Simulation summary

With HSE06, we obtain for CsSCN (space group Pnma) an electronic permittivity of 2.75, a refractive index of 1.66, a birefringence of 0.152, a reflectance below the gap of 0.061 and an electronic polarisability of 8.94 Å³ per formula unit.